## Mg$_{3}$ZnSeTe$_{3}$ (R3m, no. 160)
HSE06 results
calculated minimum direct energy gap: 2.390 eV

## Cs$_{2}$NaAu$_{2}$ (C2/c, no. 15)
r2SCAN results
zz component of the Cs electric-field-gradient tensor in its principal axis system: 7.80 ×10²¹ V/m²
asymmetry parameter η of the Cs EFG tensor: 0.63
magnitude of e²qQ/h at the Cs site: 0.647 MHz
highest NQR transition frequency for Cs: 0.133 MHz
zz component of the Na electric-field-gradient tensor in its principal axis system: 0.85 ×10²¹ V/m²
asymmetry parameter η of the Na EFG tensor: 0.99

## Mg$_{8}$In$_{2}$Ga$_{3}$ (Cmmm, no. 65)
r2SCAN results
electron occupation of the 5s subshell per indium atom: 1.6
occupied In 5s band centre relative to E$_{F}$: -5.79 eV
electron occupation of the 5p subshell per indium atom: 3.6
occupied In 5p band centre relative to E$_{F}$: -1.99 eV
electron occupation of the 4s subshell per gallium atom: 1.6
occupied Ga 4s band centre relative to E$_{F}$: -5.96 eV

## KAgAl$_{2}$Cl$_{8}$ (R$\bar{3}$, no. 148)
r²SCAN+rVV10 results
avg. Bader vol. (K): 23.3 Å³
avg. Bader vol. (Ag): 19.5 Å³
avg. Bader vol. (Al): 4.5 Å³
avg. Bader vol. (Cl): 31.6 Å³

## Lu$_{3}$HgN (Pm$\bar{3}$m, no. 221)
r2SCAN results
theoretical density: 12.31 g/cm³
signed distance to the hull of all other phases (positive above): 16 meV/atom
E$_{coh}$: 4.75 eV per atom
total DOS at the Fermi energy: 0.09 per eV per atom

## CdPbO$_{3}$ (R$\bar{3}$, no. 148)
PBEsol results
elastic modulus C$_{44}$: 29.91 GPa
Poisson's ratio (Voigt–Reuss–Hill average): 0.362
longitudinal sound speed in the polycrystalline material: 4.473 km s⁻¹
transverse sound velocity v$_{t}$ of the polycrystalline aggregate: 2.081 km s⁻¹
Debye temperature (elastic): 289.9 K

## Co5Ni4Ir (P1)
r2SCAN results
ρλ figure of merit along the worst transport axis: 12.8 ×10⁻¹⁶ Ω m²
degree of transport spin polarisation: 64 %

## ScGaO3 (C2/c)
MACE-MPA-0 (machine-learned potential) results
K$_{0}$: 150 GPa